Calculated properties

Ba<sub>2</sub>AlPaS<sub>6</sub> (No. 225)
functional: r2SCAN+rVV10
volume of the unit cell: 981.6 Å³
number of atoms in the cell: 40
volume per atom: 24.54 Å³